First-principles data

1. HfZr<sub>3</sub>O<sub>6</sub>Te<sub>2</sub> [P4mm]: r2SCAN+rVV10 magnetic moment per formula unit 0.00 μB
2. Nb<sub>2</sub>ZrTiO<sub>8</sub> [I4/mmm]: DFT (PBE) magnetic moment per formula unit 0.49 μB